DFT results

We ran PBEsol on the barium copper gold phosphide Ba2CuAu3P8 [C2] and found that its cell volume is 605.0 Å³, its number of atoms in the cell is 28 and its volume per atom is 21.61 Å³.
When the molybdenum tantalum sulfide MoTaS4 [P-6m2] is calculated with LDA, the cell volume (6 atoms) is 104.9 Å³.
We ran r²SCAN on the strontium hafnium zirconium arsenide Sr2HfZrAs4 [P2/m] and found that its cell volume is 198.4 Å³, its number of formula units Z is 1 and its volume per atom is 24.80 Å³.
We ran r²SCAN+rVV10 on Ca4Sb2Te [I-42d] and found that its cell volume is 840.6 Å³, its number of atoms in the cell is 28 and its volume per atom is 30.02 Å³.
When MgBaSbF [P4/nmm] is calculated with r²SCAN, the cell volume (Z = 2) is 208.4 Å³ and the volume per atom is 26.05 Å³.
We ran r²SCAN on intermetallic Zr2Mn7 [Cm] and found that its cell volume (Z = 4) is 581.8 Å³ and its volume per atom is 16.16 Å³.
We ran PBEsol on PtCo5RhIrRu2 [Cm] and found that its cell volume (20 atoms) is 245.6 Å³.
When intermetallic AuSn [I4/mmm] is calculated with PBEsol, the cell volume (Z = 2) is 90.06 Å³.